Computed values

derived from AMSET without the carriers' screening of phonons (r2SCAN's bands fitted to HSE06's, with spin-orbit coupling), and from the phonons' Boltzmann equation (r2SCAN) predicts that half-Heusler ThPtSn has a peak figure of merit with holes at 600 K for the lattice scaled from 300 K of 2.101.
derived from AMSET without the carriers' screening of phonons (r2SCAN's bands fitted to HSE06's, with spin-orbit coupling), and from the phonons' Boltzmann equation (r2SCAN+rVV10) gives ordered Hg0.5Zn0.5Se0.5S0.5 in R3m a peak figure of merit with holes at 600 K for the lattice scaled from 300 K of 0.61.